First-principles data

1. LaYRhCu in Amm2, orthorhombic: r2SCAN meta-GGA energy above hull 28 meV/atom, cohesive energy 4.87 eV/atom, states at Fermi level 0.80 per eV per atom, unenhanced Sommerfeld coefficient 7.52 mJ/(mol K²), density 7.17 g/cm³
2. CoIr8 in I4/mmm: r2SCAN meta-GGA energy above hull 25 meV/atom, cohesive energy 6.83 eV/atom, states at Fermi level 0.93 per eV per atom, unenhanced Sommerfeld coefficient 19.80 mJ/(mol K²), density 21.18 g/cm³, formation energy with spin-orbit coupling 0.018 eV/atom